First-principles data

r²SCAN+rVV10 gives Ga2Se5 (space group I4/m) (at 300 K) a lattice component of thermal conductivity (κl) of 3.7 W m-1 K-1, a phonon thermal conductivity of the isotopically pure crystal of 3.7 W m-1 K-1, a polycrystalline lattice thermal conductivity (100 nm grain size) of 2.2 W m-1 K-1, a phonon thermal diffusivity of 2.3 mm²/s, a volumetric heat capacity at constant volume of 1.62 MJ/(m³ K) and a Cv-weighted anharmonic phonon linewidth as % of frequency of 2.0. r2SCAN predicts that GeB4O7 (space group Pmn21) (at 600 K) has a κL,a of 5.8 W m-1 K-1, a phonon thermal conductivity along b of 8.5 W m-1 K-1 and a κph ∥ c of 7.6 W m-1 K-1. r2SCAN gives Sr₂DyNbO₆ (space group P2₁/c) (T = 300 K) a κL,a of 2.7 W m-1 K-1, a phonon thermal conductivity along b of 2.7 W m-1 K-1 and a κph ∥ c of 2.7 W m-1 K-1. r²SCAN+U gives BaMo2(P2O7)2 (space group C2/c) (at 300 K) a κL,a of 1.7 W m-1 K-1, a phonon thermal conductivity along b of 1.0 W m-1 K-1 and a κph ∥ c of 1.6 W m-1 K-1.